First-principles data

DFT (r2SCAN) run on Sc2Pt6Zn11 (space group R-3m) finished: maximum phonon frequency ω_max at the Gamma point (no NAC) = 291 1/cm, wavenumber of the softest optical phonon = 27 1/cm, frequency ω for in-phase motion of scandium and its periodic copies = 158 1/cm